Simulation summary

Calculations on full-Heusler Pd$_2$HfIn with r²SCAN yield a magnetic moment of 0.00 μB/formula unit.

Calculations on trigonal strontium aluminum plutonium oxide SrAlPuO$_6$ in No. 163 with r²SCAN yield a total magnetic moment of 1.00 μB per formula unit.